First-principles data

Q: What does HSE06, on the structure from r²SCAN give for Sr2ZrTi(BO3)4 [R-3, #148]?
A: The optical dielectric constant ε_∞ calculated with HSE06 is 3.27.

Q: What does HSE06, on the structure from r²SCANh give for Nb2MoO8 [P1]?
A: The optical dielectric constant ε_∞ calculated with HSE06 is 4.46.